Simulation summary

| compound | symmetry | system | functional | remark | result |
|---|---|---|---|---|---|
| Pt5SnP | P4/mmm | (100) surface, ending in half a plane of Pt2Sn over Pt3P | r2SCAN meta-GGA | - | surface energy 1.38 J/m2 |
| AgCuInGaTe₄ | I-4 | V_Cu | r²SCAN+rVV10 with HSE06 band edges | - | transition level above valence band (0/-1) 0.03 eV; transition level below conduction band (0/-1) 1.08 eV |
| lanthanum metaborate | C2/c | T/K = 300 | r2SCAN meta-GGA | - | frequency below which heat is carried in 100 nm grains (50%) 111 cm-1; frequency below which heat is carried in 100 nm grains (90%) 627 cm-1 |
| Hf₂SiP₃ | P-4m2 | - | r2SCAN meta-GGA | - | nearest neighbours (Si–P) 2.48 Å; nearest neighbours (Hf–P) 2.66 Å |
| β-(AlₓIn₁₋ₓ)₂O₃ (x = 0.75)–β-Al₀.₇₅In₀.₅Ga₀.₇₅O₃ heterointerface, coherently strained to (010)-oriented β-Al₀.₇₅In₀.₅Ga₀.₇₅O₃ | - | - | a dielectric-dependent hybrid + SOC | - | electron barrier from the first layer into the second -0.788 eV; calculated first layer's gap 5.982 eV; calculated second layer's gap 4.952 eV |
| cesium hexachloroniobate(V) | R-3m | Ta_Nb, 1/4 substitution | DFT-LDA | doubtful: it includes the strain energy of another functional's geometry | substitution energy -0.70 eV |
| CaPd₂In | Fm-3m | - | r²SCAN, for the best-conducting or the mean polarisation | above a zero of ε1 at 4.41 eV that is too damped to count | energy of the lowest plasmon for the best-conducting or the mean polarisation 11.65 eV |
| Na2TiO3 | C2/c | - | r2SCAN meta-GGA | - | highest phonon frequency 859 cm-1; highest longitudinal phonon frequency at gamma 859 cm-1; mean phonon frequency 345 cm-1; Debye temperature of the mean phonon frequency 661 K; widest phonon gap 0 cm-1; zero point energy 64.1 meV/atom |
| Ti₂V₂Zn | I4/mmm | - | r2SCAN meta-GGA | - | electrons per atom (filled shells, Ti 3d) 3.0; band centre from the Fermi level (filled shells, Ti 3d) -1.40 eV; electrons per atom (filled shells, V 3d) 4.0; band centre from the Fermi level (filled shells, V 3d) -1.53 eV; electrons per atom (filled shells, Zn 3d) 9.9; band centre from the Fermi level (filled shells, Zn 3d) -7.19 eV |
| C₁₂H₈Cl₂N₂Pb | C2/c | - | r²SCAN+rVV10 | - | energy above hull 183 meV/atom; cohesive energy 5.22 eV/atom; density 2.45 g/cm³; formation energy with spin-orbit coupling -0.144 eV/atom |
| Na2Mg2Fe2(SO4)3(SeO4)3 | R3 | - | r²SCAN+U | - | electrons per atom (filled shells, O 2p) 5.0; band centre from the valence band top (filled shells, O 2p) -2.70 eV |
| Fe₃Ni | R-3m | - | r2SCAN meta-GGA | - | site moments (Fe) 2.86 μB; site moments (Ni) 0.93 μB |
| La₃Rh₄Pb₁₃ | Pm-3n | - | r2SCAN meta-GGA | - | electrons per atom (filled shells, La 5d) 2.1; band centre from the Fermi level (filled shells, La 5d) -2.58 eV; electrons per atom (filled shells, La 4f) 0.2; band centre from the Fermi level (filled shells, La 4f) -1.42 eV; electrons per atom (filled shells, Rh 4d) 8.4; band centre from the Fermi level (filled shells, Rh 4d) -2.48 eV |
| HfFeRhIn | F-43m | - | r2SCAN meta-GGA | - | energy above hull 122 meV/atom; cohesive energy 5.14 eV/atom; density 11.46 g/cm³; formation energy with spin-orbit coupling -0.425 eV/atom |
| Pd2PtTe6 | C2/m | - | r²SCAN+rVV10 | - | daylight through a 10 nm film 22 %; width of hyperbolic range 0.00 eV; mean interband ε2 from 800 to 2500 nm 23 |
| cobalt diphosphide | Pnnm | - | r2SCAN meta-GGA | - | field gradient Vzz (Co) -3.69 ×10²¹ V/m²; field gradient's asymmetry (Co) 0.89; quadrupole coupling size (Co) 37.5 MHz; highest NQR line (Co) 7.35 MHz; field gradient Vzz (P) -6.19 ×10²¹ V/m²; field gradient's asymmetry (P) 0.46 |
| ScNiGa₄ | Cmcm | - | r2SCAN meta-GGA | metallic, and in good metals electrons carry most of the heat | bulk over shear modulus 2.06; longitudinal sound speed 5.07 km/s; transverse sound speed 2.75 km/s; mean sound speed 3.07 km/s; Debye temperature 365 K; minimum lattice thermal conductivity 0.94 W/(m K) |
| Na₃BeH₅ (100) surface | I4/mcm | - | r2SCAN meta-GGA | - | surface ionization energy 4.37 eV |
| Gd₃RuO₇ | Cmc2₁ | neutral V_Ru, ruthenium-rich environment | r2SCAN meta-GGA | - | unrelaxed formation energy 11.08 eV; change of net moment 0.0 μB |
| La₆As₃SeS₂ | C2/m | - | r²SCAN+rVV10 | - | resistivity times mean free path along worst axis 23.4 ×10⁻¹⁶ Ω m² |
| W₅NiIr₄ | P4/mmm | - | r2SCAN meta-GGA | - | states at Fermi level with spin-orbit coupling 0.55 per eV per atom; cohesive energy with spin-orbit coupling 7.00 eV/atom |
| ZrAu₃Zn | C2/m | - | r2SCAN meta-GGA | - | interband ε2 (0.5 eV) 31; interband ε2 (0.75 eV) 29; interband ε2 (1 eV) 31; interband ε2 (1.25 eV) 36; interband ε2 (1.5 eV) 27; interband ε2 (2 eV) 23 |
| Cr₃Fe₃N₂ | P321 | 1/1 SL | PBEsol+DMFT | - | calculated band gap 0.00 eV |
| magnesium cyanamide | R-3m | -1.5% (11-20) biaxial strain | MACE-MPA-0 (machine-learned potential) | - | energy relative to the unstrained cell 4.306 meV/atom; mean in-plane stress, positive in tension -3.979 GPa |
| SrFeF6 | P-1 | - | r²SCAN+U | - | calculated least direct gap 0.60 eV |
| α-NaFeO2-type SrHfN₂ | R-3m | - | r2SCAN meta-GGA | - | density 8.56 g/cm³; energy above competing phases 17 meV/atom; cohesive energy 6.03 eV/atom |
| palladium selenite | P2₁/m | Pd 3d core level, reference: palladium, in space group 225 | r2SCAN meta-GGA | - | initial state part of the shift 0.08 eV |
| Cs₂SrBr₂Cl₂ | I4/mmm | - | r²SCAN+rVV10 shifted to the HSE06 gap | - | refractive index at long wavelengths 1.63; electronic permittivity 2.66; refractive index at 589 nm 1.65; birefringence at long wavelengths 0.016; birefringence at 589 nm 0.017; Abbe number 40 |
| ammonium tetrafluoroaluminate | P4₂/mbc | - | r²SCAN+rVV10 | without LO-TO splitting | highest zone-center phonon 3361 cm-1 |
| Bi2FeF11 | Ibam | - | r²SCAN+U | - | states at the Fermi level 0.13 per eV per atom |
| SrRuGe | P4/nmm | - | r²SCAN+rVV10 | - | field gradient Vzz (Sr) -2.47 ×10²¹ V/m²; field gradient's asymmetry (Sr) 0.00; quadrupole coupling size (Sr) 18.2 MHz; highest NQR line (Sr) 3.03 MHz; field gradient Vzz (Ru) 7.54 ×10²¹ V/m²; field gradient's asymmetry (Ru) 0.00 |
| Rb₂SrU₂O₇ | I4/mmm | - | r²SCAN+U | - | electron mass (in the ab plane) 3.2 m_e |